Computed values

A substitutional Al impurity at the Be site in BeNa2SiO4 (No. 14) (growth conditions giving the lowest defect formation energy) was studied in r²SCAN with HSE06 band edges (remark: further charges may be stable), where its midgap formation energy equals -0.24 eV.

A substitutional Ho impurity at the Ag site in InAgTe2 (No. 122) (growth conditions giving the lowest defect formation energy) was studied in r²SCAN+rVV10 with HSE06 band edges (remark: further charges may be stable), where its midgap formation energy equals 1.70 eV.

Within r²SCAN with HSE06 band edges, Mg vacancy in MgSb2O4 (P42/mbc) (in the growth that favours it most) (remark: further charges may be stable) is found to have a midgap formation energy of 2.95 eV.

A substitutional F impurity at the S site in CuYS2 (No. 62) (4c site (0.3, 0.25, 0.26), most favorable growth conditions for this defect) was studied in r²SCAN with HSE06 band edges (remark: further charges may be stable), where its midgap formation energy equals 1.46 eV.

Within r²SCAN with HSE06 band edges, Sr on the Zr site in ZrSr6O8 (No. 225) (growth conditions giving the lowest defect formation energy) is found to have a midgap formation energy of 0.80 eV.

Within r²SCAN with HSE06 band edges, an O self-interstitial in CaGeO3 perovskite (No. 62) (growth conditions giving the lowest defect formation energy) (remark: further charges may be stable) is found to have a midgap formation energy of 3.71 eV.

Sb on the Na site in Ba4NaSb3O12 (No. 229) (growth conditions giving the lowest defect formation energy) was studied in r²SCAN with HSE06 band edges (remark: further charges may be stable), where its midgap formation energy equals -1.56 eV.

Within r²SCAN with HSE06 band edges, a Cu self-interstitial in 2H-CuYO2 (growth conditions giving the lowest defect formation energy) (remark: further charges may be stable) is found to have a midgap formation energy of 2.03 eV.

A substitutional C impurity at the O site in La3BO3N2 (No. 62) (4c site (0.4, 0.25, 0.42), most favorable growth conditions for this defect) was studied in r²SCAN with HSE06 band edges, where its midgap formation energy equals 1.92 eV.

S on the Te site in Cd3Mg2TeS4 (No. 119) (growth conditions giving the lowest defect formation energy) was studied in r²SCAN+rVV10 with HSE06 band edges (remark: Its formation energy is below zero at every Fermi level, so either the crystal takes up this defect in bulk, or a competing phase that would limit it isn't listed), where its midgap formation energy equals -0.20 eV.

A substitutional Mo impurity at the W site in rhombohedral WS2 (growth conditions giving the lowest defect formation energy) was studied in r²SCAN+rVV10 with HSE06 band edges (remark: further charges may be stable), where its midgap formation energy equals -0.04 eV.

A substitutional F impurity at the S site in SnCdCu2Te3S (No. 8) (growth conditions giving the lowest defect formation energy) was studied in r²SCAN+rVV10 with HSE06 band edges, where its midgap formation energy equals 1.55 eV.

A Cd monovacancy in CdHg3S4 (No. 121) (growth conditions giving the lowest defect formation energy) was studied in r²SCAN+rVV10 with HSE06 band edges (remark: further charges may be stable), where its midgap formation energy equals 1.19 eV.

Mo on Te's site in CdMoTeO6 (P-421m) (in the growth that favours it most) was studied in r²SCAN+rVV10 with HSE06 band edges (remark: further charges may be stable), where its midgap formation energy equals 1.65 eV.

Within r²SCAN with HSE06 band edges, a Ge monovacancy in CaGe4O9 (No. 5) (4c site (0.22, 0.29, 0.32), most favorable growth conditions for this defect) (remark: further charges may be stable) is found to have a midgap formation energy of 6.03 eV.

Within r²SCAN with HSE06 band edges, La on Ca's site in CaF2 (Fm-3m) (in the growth that favours it most) (remark: further charges may be stable) is found to have a midgap formation energy of -2.18 eV.